DFT results

orthorhombic CsCdAuS2 [Cmme] / HISS / HISS-predicted energy gap: 3.47 eV / calculated excess of the smallest direct bandgap over the fundamental bandgap at the HISS level: 0.28 eV; vs experiment: CsCdAuS2 (phase not stated): band gap = 3.0 eV